Simulation summary

With ensemble Monte Carlo (on r2SCAN's valleys corrected by HSE06, with an input set by hand), we obtain for CdSiSe2S in C2221 (bands: hse06, direction: fastest, kelvin: 300, field: 100, length: 50, height: 0.22) (remark: with an input chosen by hand) an average electron velocity over the first 50 nm at 100 kV/cm of 0.83 10⁷ cm/s and an electron drift mobility in the field direction from Monte Carlo simulation of 270 cm²/Vs. With ensemble Monte Carlo (on r2SCAN's valleys corrected by HSE06), we obtain for AgInSnSe4 in I-4 (bands: hse06, direction: fastest, kelvin: 300, field: 100, length: 50) an average electron velocity over the first 50 nm at 100 kV/cm of 3.21 10⁷ cm/s and an electron drift mobility in the field direction from Monte Carlo simulation of 940 cm²/Vs.